DFT results

DFT-r2SCAN gives V2PdN in R-3m a cell volume (hexagonal axes) of 139.1 Å³ and a number of formula units Z of 3.

DFT-r2SCAN gives Co2Zn2Ga in P4/mbm a unit cell volume of 132.6 Å³ and a number of formula units Z of 2.

DFT-r2SCAN gives Mg2LuNbO6 in R3 a unit cell volume (hexagonal axes, Z = 3) of 342.6 Å³ and a volume per atom of 11.42 Å³.

PBE+U gives Mg6Eu2YNi9 in P6/mmm a cell volume V (Z = 1) of 307.6 Å³.